{"formula": "K3Al2As3", "sg": "P21/m", "case": "interstitial K, in the growth that favours it most", "xc": "r2SCAN+rVV10 with HSE06 band edges", "defect formation energy at mid-gap [eV]": 1.40}
{"formula": "Zn2Sn2As3P", "sg": "C2", "case": "Sb on Sn's site, in the growth that favours it most", "xc": "r2SCAN+rVV10 with HSE06 band edges", "defect formation energy at mid-gap [eV]": 0.91}
{"formula": "Ca5Ga2As6", "sg": "Pbam", "case": "missing Ca atom (V_Ca), Wyckoff site 4g, x = 0.17, y = 0.51, z = 0, growth conditions minimizing the defect's E_form", "xc": "r2SCAN with HSE06 band edges", "remark": "further charges may be stable", "defect formation energy at mid-gap [eV]": 1.12}
{"formula": "SrWON2", "sg": "P1", "case": "missing O atom (V_O), lattice site 1a (0.49 0.0 0.04), host decomposition products as atomic reservoirs", "xc": "r2SCAN with HSE06 band edges", "remark": "further charges may be stable", "defect formation energy at mid-gap [eV]": -0.81}
{"formula": "ZnGa3ON3", "sg": "P1", "case": "missing N atom (V_N), lattice site 1a (0.15 0.33 0.44), host decomposition products as atomic reservoirs", "xc": "r2SCAN with HSE06 band edges", "remark": "further charges may be stable", "defect formation energy at mid-gap [eV]": 1.34}
{"formula": "Ti2Ru3As2", "sg": "R3m", "case": "N substitutional on As (N_As), at (0, 0, 0.25) on Wyckoff site 3a, growth optimized to form this defect", "xc": "r2SCAN with HSE06 band edges", "remark": "further charges may be stable", "defect formation energy at mid-gap [eV]": 4.10}
{"formula": "B2CS", "sg": "I-42d", "case": "S vacancy, in the growth that favours it most", "xc": "r2SCAN with HSE06 band edges", "remark": "further charges may be stable", "defect formation energy at mid-gap [eV]": 2.74}
{"formula": "chalcopyrite-type ZnSnSb2", "case": "interstitial Sn (Sn_i), Δμ at the growth limit of lowest defect ΔHf", "xc": "r2SCAN+rVV10 with HSE06 band edges", "remark": "further charges may be stable", "defect formation energy at mid-gap [eV]": 2.42}
{"formula": "double perovskite La2MgGeO6", "case": "missing Mg atom (V_Mg), Δμ at the growth limit of lowest defect ΔHf", "xc": "r2SCAN with HSE06 band edges", "remark": "further charges may be stable", "defect formation energy at mid-gap [eV]": 0.04}
{"formula": "Ba6Te3SeS2", "sg": "C2/m", "case": "La substitutional on Ba (La_Ba), 4i, frac. coords. 0.24 0 0.73, growth conditions minimizing the defect's E_form", "xc": "r2SCAN+rVV10 with HSE06 band edges", "defect formation energy at mid-gap [eV]": -0.52}
{"formula": "Mg2CdZnS4", "sg": "I-42m", "case": "missing S atom (V_S), Δμ at the growth limit of lowest defect ΔHf", "xc": "r2SCAN with HSE06 band edges", "defect formation energy at mid-gap [eV]": 2.14}
{"formula": "ZnGa2SiAs4", "sg": "I-42m", "case": "Li substitutional on Zn (Li_Zn), Δμ at the growth limit of lowest defect ΔHf", "xc": "r2SCAN with HSE06 band edges", "defect formation energy at mid-gap [eV]": 0.10}
{"formula": "Sr6Sc2Al4O15", "sg": "C2", "case": "Sr-on-Sc antisite (Sr_Sc), Δμ at the growth limit of lowest defect ΔHf", "xc": "r2SCAN with HSE06 band edges", "defect formation energy at mid-gap [eV]": 0.35}
{"formula": "BaRh2Si9", "sg": "C2/c", "case": "In substitutional on Si (In_Si), Wyckoff site 8f, x = 0.0, y = 0.34, z = 0.52, optimal growth conditions for forming this defect", "xc": "r2SCAN with HSE06 band edges", "defect formation energy at mid-gap [eV]": 1.53}
{"formula": "Mg2CdS3", "sg": "Fdd2", "case": "Sm substitutional on Cd (Sm_Cd), Δμ at the growth limit of lowest defect ΔHf", "xc": "r2SCAN with HSE06 band edges", "remark": "further charges may be stable", "defect formation energy at mid-gap [eV]": 0.64}
{"formula": "InSb2S4Cl", "sg": "C2/m", "case": "H interstitial (H_i), Δμ at the growth limit of lowest defect ΔHf", "xc": "r2SCAN+rVV10 with HSE06 band edges", "remark": "further charges may be stable", "defect formation energy at mid-gap [eV]": 0.90}
{"formula": "Mg2Al2S5", "sg": "P-3m1", "case": "Mg on Al's site, in the growth that favours it most", "xc": "r2SCAN+rVV10 with HSE06 band edges", "remark": "further charges may be stable", "defect formation energy at mid-gap [eV]": -0.35}
{"formula": "SrYF5", "sg": "C2/c", "case": "Tm substitutional on Y (Tm_Y), Δμ at the growth limit of lowest defect ΔHf", "xc": "r2SCAN with HSE06 band edges", "remark": "further charges may be stable", "defect formation energy at mid-gap [eV]": 0.10}
{"formula": "CdCON2H4Cl2", "sg": "P-1", "case": "In substitutional on Cd (In_Cd), in equilibrium with the competing phases the host would decompose into", "xc": "r2SCAN+rVV10 with HSE06 band edges", "remark": "further charges may be stable", "defect formation energy at mid-gap [eV]": 0.72}
{"formula": "Cu2HgSiTe2S2", "sg": "C2", "case": "Al substitutional on Si (Al_Si), Δμ at the growth limit of lowest defect ΔHf", "xc": "r2SCAN with HSE06 band edges", "defect formation energy at mid-gap [eV]": 0.53}
{"formula": "K4SnO4", "sg": "P-1", "case": "vanadium substitutional on Sn, Δμ at the growth limit of lowest defect ΔHf", "xc": "r2SCAN with HSE06 band edges", "remark": "further charges may be stable; Its formation energy is below zero at every Fermi level, so either the crystal takes up this defect in bulk, or a competing phase that would limit it isn't listed", "defect formation energy at mid-gap [eV]": -1.35}
{"formula": "MgZnO2", "sg": "R-3m", "case": "Al on Mg's site, in the growth that favours it most", "xc": "r2SCAN with HSE06 band edges", "defect formation energy at mid-gap [eV]": -0.27}
{"formula": "Ag2ZnSiSe4", "sg": "I-4", "case": "Li on Zn's site, in the growth that favours it most", "xc": "r2SCAN with HSE06 band edges", "defect formation energy at mid-gap [eV]": -0.03}
{"formula": "rock-salt ScN", "sg": "Fm-3m", "case": "C on N's site, in the growth that favours it most", "xc": "r2SCAN with HSE06 band edges", "defect formation energy at mid-gap [eV]": 1.02}